CaNi2Sn2O7 (space group I4/mmm) by rigid-ion Morse (force field) (remark: not the ground state; without LO-TO splitting) -> highest zone-center phonon 832 cm-1
CeSe2S (space group P2_1/m) by r2SCAN+rVV10 (remark: without LO-TO splitting) -> highest zone-center phonon 300 cm-1